Formula & Symmetry & Method & Result \\
\hline
rock-salt lead monotelluride & #225 & r²SCAN & cell volume V (8 atoms) 279.0 Å³ \\
cubic antiperovskite MgNi₃C & - & RPBE & cell volume V (Z = 1) 57.15 Å³ \\